* SrSi in Pnma: DFT-r2SCAN magnetic moment 0.00 μB per atom
* MnMoP2 in P63/mmc, no. 194: DFT-r2SCAN magnetic moment 0.00 μB per atom
* SbScTe3 in P3m1, no. 156: HSE06+D3 magnetic moment 0.00 μB per atom
* TiFeGa5 in P4/mmm: DFT-r2SCAN magnetic moment 0.00 μB per atom
* CrO6PuSr2 in P-1, no. 2: r2SCAN+U magnetic moment 0.00 μB per atom
* Co3Ni4Pt2 in C2/m, no. 12: DFT-r2SCAN magnetic moment 1.07 μB per atom
* Fe5Si3 in Cmmm, no. 65: DFT-r2SCAN magnetic moment 0.00 μB per atom; vs measured: Fe5Si3 (D8_8 (Mn5Si3 type), P63/mcm): saturation moment per atom = 0.606 μB (0 K)
* Fe13O14 in R-3: r2SCAN+U magnetic moment 0.15 μB per atom
* F4Pu in Fmmm, no. 69: r2SCAN+rVV10 magnetic moment 0.00 μB per atom
* CuNi4S8 in F-43m: DFT-r2SCAN magnetic moment 0.04 μB per atom
* MnP2W in P63/mmc, no. 194: TASK magnetic moment 0.63 μB per atom
* Sc4Zn in I4/mmm: DFT-r2SCAN magnetic moment 0.55 μB per atom
* C2SbZr3 in P63/mmc, no. 194: DFT-r2SCAN magnetic moment 0.00 μB per atom
* Ir2Pt3Ti4 in C2/m, no. 12: DFT-r2SCAN magnetic moment 0.15 μB per atom
* LaPuO2I2 in P4mm: r2SCAN+rVV10 magnetic moment 0.00 μB per atom
* rock-salt GeS in Fm-3m: r2SCAN+D4 magnetic moment 0.00 μB per atom